First-principles data

Task: estimate the optB86b-vdW result for CsCl-type ZrCo (remark: not the ground state; without LO-TO splitting).
Answer: highest zone-center phonon frequency 181 cm-1

Q: What does r2SCAN+rVV10 give for monoclinic Na3YTi2Te6 in C2/m?
A: The site moments (Ti) is 0.94 μB.

Task: estimate the r2SCAN+rVV10 result for orthorhombic Ba3CuAu2 in Pnma.
Answer: bulk modulus 30 GPa

Q: What does r2SCAN+U+rVV10 shifted to the HSE06 gap give for Tl2GaTiBr6 in P-1?
A: The refractive index at 589 nm (at 21° from b) is 2.31, the refractive index at 589 nm (at 48° from c) is 2.38 and the refractive index at 589 nm (nearly perpendicular to the bc plane) is 2.41.

Q: What does r2SCAN meta-GGA give for Sr3Pd2Zn2P4 in P-3m1?
A: The formation energy is -0.99 eV/atom.

Q: What does r2SCAN meta-GGA give for tetragonal HfNi3Pt4 in I4/mmm?
A: The nearest neighbours (Ni–Pt) is 2.61 Å and the nearest neighbours (Hf–Pt) is 2.75 Å.

Q: What does r2SCAN+rVV10 give for triclinic C15H9F5N2O in P-1?
A: The hole mass (at 24° from the normal to the bc plane) is 4.4 m_e, the hole mass (at 14° from [10−1]) is 15 m_e and the hole mass (at 14° from the normal to the ac plane) is 38 m_e.

Task: estimate the r2SCAN meta-GGA result for SrFeRhP2 in I-4m2.
Answer: mean Bader charge (Sr) 1.45 e, mean Bader charge (Fe) 0.51 e, mean Bader charge (Rh) -0.38 e and mean Bader charge (P) -0.79 e

Q: What does DFT (PBEsol) give for tetragonal Ti4Ru3Al in P4/mmm?
A: The bulk modulus is 192 GPa.

Task: estimate the r2SCAN+rVV10 result for a Rb2P3(001)/AgI(100) junction.
Answer: work of separation 0.67 J/m², shortest distance across 2.41 Å and interface dipole -3.02 eV

Q: What does r2SCAN-L give for cubic Nb3WO8 in Pm-3m (+1.6% strain applied along the [111] axis)?
A: The density of states within about 0.4 eV of the Fermi level is 1.157 states/eV per atom, the energy relative to the unstrained cell is 1.042 meV/atom and the uniaxial stress, positive in tension is 2.461 GPa.

Q: What does r2SCAN+rVV10 give for NH4InCl3 in P1?
A: The calculated least direct gap is 3.05 eV.

Q: What does BLYP give for the (110) surface plane of tetragonal V3Ag2 in I4/mmm (4.2 Å thick)?
A: The work function is 3.80 eV.

Task: estimate the HSE06 hybrid DFT result for rhombohedral Sc2CO in R-3m.
Answer: calculated band gap 0.39 eV

Q: What does r2SCAN+rVV10 give for La3AgSnSe7 in P63?
A: The rms displacement along one axis at 298 K (Ag) is 0.136 Å, the rms displacement along one axis at 298 K (La) is 0.096 Å, the rms displacement along one axis at 298 K (Sn) is 0.099 Å and the rms displacement along one axis at 298 K (Se) is 0.099 Å.

Task: estimate the DFT (PBEsol) result for Cr3Si in Pm-3n.
Answer: density of states within about 0.2 eV of the Fermi level 0.683 states/eV per atom